Ta4Al2CN [P-31m] by OFR2 (remark: doubtful: it includes the strain energy of another functional's geometry) => relative energy E_rel (reference: P-3m1 ordering) 4.889 meV/atom